Computed values

| formula | symmetry | method | electronic band gap at the r2SCAN+SOC level [eV] | experimental value |
|---|---|---|---|---|
| Cd1 F8 K6 | Fm-3m | r²SCAN with spin–orbit coupling | 5.52 | - |
| Cd1 S1 | I4/m | r²SCAN with spin–orbit coupling | 1.76 | Cd1 S1 (wurtzite, zincblende): band gap 2.42 eV (300 K, direct) |